DFT results

r2SCAN gives LaPd5Ga2 [Immm] a reflectance (450 nm) of 59 %, a reflectance (550 nm) of 59 %, a reflectance (633 nm) of 58 % and a reflectance (650 nm) of 58 %.
r2SCAN predicts that V4MnRu3 [P4/mmm] has an interband ε2 (0.5 eV) of 74, an interband ε2 (0.75 eV) of 39, an interband ε2 (1 eV) of 31, an interband ε2 (1.25 eV) of 32, an interband ε2 (1.5 eV) of 29 and an interband ε2 (2 eV) of 31.
HSE06 predicts that CaGa2P2O7 [R32] (using the CaGa2As2O7 cell parameters) has a lowest optical phonon at the zone centre (negative if imaginary) of 45.21 cm⁻¹.
r2SCAN gives non-crystalline Fe0.71W0.05B0.24 (remark: a learned potential made the glass) a density of 8.130 g/cm³, a mean coordination of 12.13, a mean bond length of 2.470 Å and a formation energy of 0.030 eV/atom.
r2SCAN gives CaCu3Al2 [Cmmm] an energy of formation of -0.30 eV/atom.
r2SCAN+rVV10 gives orthorhombic As2SO6 (001) with an α-W (110) overlayer, fit 2 (remark: this method failed a lab check: work of separation) a work of separation of 1.51 J/m².
r2SCAN shifted to the HSE06 gap predicts that K2CrTe3O12 [C2/m] has a refractive index at 589 nm (nearly perpendicular to the ab plane) of 1.88, a refractive index at 589 nm (along b) of 1.97 and a refractive index at 589 nm (at 3° from a) of 2.13.
r2SCAN+rVV10 gives C3H6BiI2NS2 [C2/c] a mean Bader basin volume (N) of 10.8 Å³, a mean Bader basin volume (H) of 6.5 Å³, a mean Bader basin volume (Bi) of 24.2 Å³, a mean Bader basin volume (C) of 8.9 Å³, a mean Bader basin volume (S) of 30.2 Å³ and a mean Bader basin volume (I) of 48.3 Å³.